We ran HSE06+SOC on positive charge carriers (holes) in Rb₃TlO₃ (space group P2₁/c) (remark: The holes are so heavy that they may hop rather than move in bands, which the calculation assumes) and found that its maximum power factor per unit relaxation time (PF/τ) at 300 K is 2.4 ×10¹⁰ W/(m K² s), its maximum power factor per unit relaxation time (PF/τ) at 600 K is 2.2 ×10¹⁰ W/(m K² s) and its maximum power factor per unit relaxation time (PF/τ) at 900 K is 2.2 ×10¹⁰ W/(m K² s).

When BaAu₂BiP (space group P2₁/m) is calculated with r²SCAN+rVV10, the ρλ product along the least favorable axis is 505 ×10⁻¹⁶ Ω m².